Ti4C3O [Cmmm, #65]; r²SCAN; superconducting energy gap 0.069 meV; London magnetic penetration depth 47 nm; SC coherence length (ξ) 1200 nm; γ (with electron-phonon mass enhancement) 7.7 mJ/(K² mol of formula units); density of states at the Fermi level for both spins 0.30 per eV per atom; unscreened plasma energy ħω_pl 4.9 eV
LaOsGe3 [I4mm, #107]; r²SCAN; superconducting energy gap 0.034 meV; London magnetic penetration depth 62 nm; SC coherence length (ξ) 2400 nm; γ (with electron-phonon mass enhancement) 6.4 mJ/(K² mol of formula units); density of states at the Fermi level for both spins 0.39 per eV per atom; unscreened plasma energy ħω_pl 3.7 eV
YCoSi2 [Cmcm, #63]; r²SCAN; superconducting energy gap 0.17 meV; relative spread of the superconducting gap 55 %; London magnetic penetration depth 51 nm; SC coherence length (ξ) 470 nm; γ (with electron-phonon mass enhancement) 5.9 mJ/(K² mol of formula units); density of states at the Fermi level for both spins 0.42 per eV per atom
CaHg2 [P6/mmm, #191]; r²SCAN; superconducting energy gap 0.049 meV; London magnetic penetration depth 46 nm; SC coherence length (ξ) 2300 nm; γ (with electron-phonon mass enhancement) 4.4 mJ/(K² mol of formula units); density of states at the Fermi level for both spins 0.42 per eV per atom; unscreened plasma energy ħω_pl 5.2 eV
Pt6CuGa [Fm-3m, #225]; r²SCAN; superconducting energy gap 0.43 meV; relative spread of the superconducting gap 58 %; London magnetic penetration depth 53 nm; SC coherence length (ξ) 97 nm; γ (with electron-phonon mass enhancement) 36 mJ/(K² mol of formula units); density of states at the Fermi level for both spins 1.13 per eV per atom
In3S4 [Fd-3m, #227]; r²SCAN; superconducting energy gap 2.3 meV; relative spread of the superconducting gap 40 %; London magnetic penetration depth 87 nm; SC coherence length (ξ) 22 nm; γ (with electron-phonon mass enhancement) 13 mJ/(K² mol of formula units); density of states at the Fermi level for both spins 0.32 per eV per atom
spinel CuRh2S4 [Fd-3m]; r²SCAN; superconducting energy gap 0.47 meV; relative spread of the superconducting gap 28 %; London magnetic penetration depth 130 nm; SC coherence length (ξ) 48 nm; γ (with electron-phonon mass enhancement) 20 mJ/(K² mol of formula units); density of states at the Fermi level for both spins 0.73 per eV per atom
Zr2Sb [I4/mmm, #139]; PBEsol with spin–orbit coupling; superconducting energy gap 0.25 meV; relative spread of the superconducting gap 49 %; London magnetic penetration depth 69 nm; SC coherence length (ξ) 190 nm; γ (with electron-phonon mass enhancement) 9.5 mJ/(K² mol of formula units); density of states at the Fermi level for both spins 0.87 per eV per atom
TiNb5Ir2 [P-4m2, #115]; PBEsol with spin–orbit coupling; superconducting energy gap 0.015 meV; London magnetic penetration depth 57 nm; SC coherence length (ξ) 4300 nm; γ (with electron-phonon mass enhancement) 14 mJ/(K² mol of formula units); density of states at the Fermi level for both spins 0.57 per eV per atom; unscreened plasma energy ħω_pl 4.0 eV